[r²SCAN+U shifted to the HSE06 gap] CsBa2MoF8 in P2/m: direct absorption onset at α = 1 μm⁻¹ = 6.70 eV, calculated absorption edge offset above Eg = 2.15 eV, direct absorption onset at α = 10 μm⁻¹ = 7.91 eV, direct optical absorption coefficient α at λ = 589 nm = 0.00 per μm, ideal solar conversion efficiency of a 0.5 micron thick PV cell without phonon-assisted absorption = 0.0 %
[DFT (r2SCAN)] Sr2Zn2AsP2 in C2/m: energy above the convex hull = 13 meV/atom, atomization energy per atom = 3.27 eV per atom, ρ = 4.64 g/cm³
[DFT (r2SCAN)] P substituting for Ge or Si at the NiSi0.5Ge0.5(010)/Si0.5Ge0.5(001) interface, incorporated dose: 0.81x10^14 at/cm2 (remark: the reference site may not be converged; an idealized interface; this method failed its lab check): ΔE_seg (Si0.5Ge0.5 bulk → interface) = -0.99 eV, ΔE_seg (NiSi0.5Ge0.5 bulk → interface) = -0.35 eV
[r²SCAN+U] Rb2NiPt2O6 in C2/m: energy above the convex hull = 0.0 meV/atom, ρ = 7.41 g/cm³, formation energy with SOC = -1.209 eV per atom